DFT results

r²SCAN+rVV10 gives amorphous InSnSe (atomic ratio In:Sn:Se = 19:11:70) (remark: a learned potential made the glass) a vibrational entropy at 300 K of 5.16 k_B per atom and a zero-point energy of 23.5 meV/atom.
r²SCAN+rVV10 predicts that amorphous Al₁₈.₇Si₉Zr₅.₂Hf₄.₅O₅₇N₅.₆ (remark: a learned potential made the glass) has a vibrational entropy at 300 K of 1.82 k_B per atom and a zero-point energy of 88.5 meV/atom.
r²SCAN+rVV10 gives amorphous In58Ga30Sn12 oxide (remark: a learned potential made the glass) a vibrational entropy at 300 K of 2.56 k_B per atom and a zero-point energy of 64.3 meV/atom.
r²SCAN+rVV10 predicts that amorphous In₃₀.₅Mg₁₁.₉O₅₇.₆ (remark: a learned potential made the glass) has a vibrational entropy at 300 K of 2.53 k_B per atom and a zero-point energy of 62.3 meV/atom.
r²SCAN+rVV10 gives amorphous Sn₂₂Ga₁₁.₆Zn₂.₅O₆₃.₉ (remark: a learned potential made the glass) a vibrational entropy at 300 K of 2.33 k_B per atom and a zero-point energy of 69.2 meV/atom.
r²SCAN+rVV10 gives amorphous SiB₀.₆₃C₀.₂₂₂ (2.315 g/cm3) (remark: a learned potential made the glass) a vibrational entropy at 300 K of 1.83 k_B per atom and a zero-point energy of 82.6 meV/atom.
r2SCAN meta-GGA gives amorphous FeCrSiB (atomic ratio Fe:Cr:Si:B = 59:25:5:11) (remark: a learned potential made the glass) a vibrational entropy at 300 K of 3.19 k_B per atom and a zero-point energy of 43.7 meV/atom.
r²SCAN+rVV10 gives amorphous Si₁₉.₉La₁₂.₈Ti₂.₈O₆₄.₅ (remark: a learned potential made the glass) a vibrational entropy at 300 K of 2.23 k_B per atom and a zero-point energy of 84.4 meV/atom.
r²SCAN+rVV10 predicts that amorphous PSeS (atomic ratio P:Se:S = 13:24:63) (remark: a learned potential made the glass) has a vibrational entropy at 300 K of 4.08 k_B per atom and a zero-point energy of 41.8 meV/atom.
r2SCAN meta-GGA gives amorphous Ti55La27Nb18 (remark: a learned potential made the glass; the alloy has partly unmixed) a vibrational entropy at 300 K of 4.79 k_B per atom and a zero-point energy of 25.9 meV/atom.
r²SCAN+rVV10 predicts that amorphous Al₁₆Ti₁₂Si₆.₂La₂.₂O₆₃.₆ (remark: a learned potential made the glass) has a vibrational entropy at 300 K of 1.84 k_B per atom and a zero-point energy of 86.0 meV/atom.
r2SCAN meta-GGA gives amorphous FeNbSi (atomic ratio Fe:Nb:Si = 68:16:16) (remark: a learned potential made the glass; some cells are partly ordered) a vibrational entropy at 300 K of 3.44 k_B per atom and a zero-point energy of 39.2 meV/atom.
r²SCAN+rVV10 gives amorphous Sn₂₅.₁Zn₁₂.₄O₆₂.₅ (remark: a learned potential made the glass) a vibrational entropy at 300 K of 2.49 k_B per atom and a zero-point energy of 65.8 meV/atom.
r²SCAN+rVV10 predicts that amorphous C:H (50 at.% C and 50 at.% H, 2.273 g/cm3) (remark: a learned potential made the glass; the glass is under strong stress) has a vibrational entropy at 300 K of 0.401 k_B per atom and a zero-point energy of 257 meV/atom.
r²SCAN+rVV10 predicts that amorphous Ta₁₉Si₇.₂Ti₃.₉O₆₉.₈ (remark: a learned potential made the glass) has a vibrational entropy at 300 K of 2.24 k_B per atom and a zero-point energy of 79.4 meV/atom.
r²SCAN+rVV10 gives amorphous GeAsTe (atomic ratio Ge:As:Te = 50:12:38) (remark: a learned potential made the glass) a vibrational entropy at 300 K of 5.11 k_B per atom and a zero-point energy of 23.9 meV/atom.